Calculated properties

Calculations on ilmenite NaSbO3 (R-3) (at 300 K) with DFT (r2SCAN) yield a 3rd-order/2nd-order force ratio in percent for thermal displacements with classical statistics of 14, a percentage contribution of four-phonon processes to the scattering of heat-carrying phonons of 7 and a percentage of lattice thermal conductivity from wave-like tunnelling of 2.